r²SCAN gives Ca1 In1 Zn2 in Fm-3m a states at the Fermi level of 0.27 per eV per atom.
r²SCAN predicts that Fe2 Ge1 Ni6 in C2/m has a net magnetic moment of 1.06 μB/atom.
r²SCAN gives Ca2Ag2SiO5 in P-1 (no spin) a density of 4.75 g/cm³ and a cohesive energy of 5.22 eV/atom.
HSE06 gives Cu1 I4 Mn1 in I-4 a computed band gap of 0.00 eV.